Simulation summary

Within DFT (PBEsol), BaAl2B2O7 (R32) is found to have a median of the optical transition energies of 11.25 eV.

Ni2In-type SrF2 (P63/mmc) (12 GPa) was studied in mBJ, where its median of the optical transition energies equals 19.16 eV.

V2Se3SH2 (Pm) was studied in HSE06+D3(BJ), where its median of the optical transition energies equals 4.121 eV.

Within r2SCAN+D3(BJ), ordered In2SSe1.5Te0.5 (Pm) is found to have a median of the optical transition energies of 4.431 eV.

ordered Hf0.25Zr0.75O2 (I-42m) ((100) biaxial strain, ε = +0.75%) was studied in DFT (PBEsol), where its median of the optical transition energies equals 8.106 eV, its E_strained − E_unstrained equals 1.367 meV per atom and its mean in-plane normal stress in the tension-positive convention equals 3.029 GPa.

AuCl3 (P21/c) ([001], [010] shear strain component = +4.5%) was studied in r2SCAN+D3(BJ), where its median of the optical transition energies equals 4.519 eV, its E_strained − E_unstrained equals 2.091 meV per atom and its shearing stress (τ) equals 0.570 GPa.

MgTe (Fm-3m) (+1% [001] uniaxial strain) was studied in DFT-LDA, where its median of the optical transition energies equals 4.258 eV, its E_strained − E_unstrained equals 0.710 meV per atom and its stress along the uniaxial loading direction (positive for tension) equals 0.906 GPa.

LiBSe2 (I-42d) was studied in HSE06 hybrid DFT, where its median of the optical transition energies equals 6.860 eV.

Within rev-vdW-DF2, InAl3Se4 (P63mc) is found to have a median of the optical transition energies of 4.707 eV and a harmonic average of the effective mass of holes over crystal directions of 0.372 mₑ.

Within r2SCAN meta-GGA, K6OSe2 (P-3m1) ([1-100], [0001] shear strain component = +1.5%) is found to have a median of the optical transition energies of 6.095 eV, an E_strained − E_unstrained of 0.276 meV per atom and a shearing stress (τ) of 0.204 GPa.

CS2 (Cmce) ((001) biaxial strain, ε = -0.8%) was studied in rVV10, where its median of the optical transition energies equals 3.864 eV.

Xe (Im-3m) (1.5 GPa) was studied in r2SCAN+D4, where its median of the optical transition energies equals 10.56 eV.

Cu2ScAlO4 (R-3m) (1 + 1 superlattice) was studied in DSH (remark: doubtful: differences from other cells or methods may come from unequal k-meshes, smearings or other settings), where its median of the optical transition energies equals 9.028 eV.

Within r2SCAN meta-GGA, beta-PbO (Pbcm) (+2% uniaxial strain along [010]) is found to have a median of the optical transition energies of 5.227 eV.

Within G0W0+BSE, 4H-ZnS (ε_biax = +1% in the (11-20) plane, all other strains zero) is found to have a median of the optical transition energies of 6.096 eV.

Ag3PO4 (P-43n) was studied in SCAN, where its median of the optical transition energies equals 8.120 eV.

hexagonal diamond Si (P63/mmc) was studied in mBJ, where its median of the optical transition energies equals 4.497 eV.

ordered Hf0.5Zr0.5Mo2O8 (C2) (ε_biax = +1% in the (001) plane, all other strains zero) was studied in DFT (PBEsol), where its median of the optical transition energies equals 6.342 eV, its E_strained − E_unstrained equals 1.630 meV per atom and its mean in-plane normal stress in the tension-positive convention equals 2.466 GPa.